DFT results

Co2RhTa [P4/mmm, no. 123]
functional: DFT (r2SCAN)
cell volume V (Z = 1): 50.62 Å³

ZnCa3O4 [Pm-3m, no. 221]
functional: rigid-ion Morse (force field)
cell volume V (Z = 1): 102.5 Å³

MnKS2 [P-1, no. 2]
functional: DFT (r2SCAN)
cell volume V (Z = 2): 175.8 Å³
volume per atom: 21.97 Å³

Mg2CdHgTe4 [Pm]
functional: SevenNet-0 (machine-learned potential)
cell volume V: 293.3 Å³
number of formula units Z: 1

NaLiCl2 [P4/mmm]
functional: PBE+D4
cell volume V: 79.96 Å³
number of atoms in the cell: 4

B2 AlCo [Pm-3m]
functional: SevenNet-0 (machine-learned potential)
cell volume V: 23.27 Å³
number of atoms in the cell: 2
volume per atom: 11.64 Å³

MoMg2O5 [C2/m, no. 12]
functional: DFT (r2SCAN)
cell volume V: 448.3 Å³
number of atoms in the cell: 32

InAu6Mg3 [P2_1/m, no. 11]
functional: DFT (r2SCAN)
cell volume V: 358.8 Å³
number of formula units Z: 2

Cd4MgS4Se [R3m]
functional: DFT (r2SCAN)
cell volume V (hexagonal axes, 30 atoms): 765.0 Å³

PdZn2Rb3F9 [P-3m1, no. 164]
functional: DFT (r2SCAN)
cell volume V (Z = 1): 218.1 Å³

ScNiF6 [R-3, no. 148]
functional: r2SCAN+U
cell volume V (hexagonal axes, Z = 3): 311.8 Å³

ReV [Pm-3m, no. 221]
functional: rSCAN
cell volume V (2 atoms): 27.64 Å³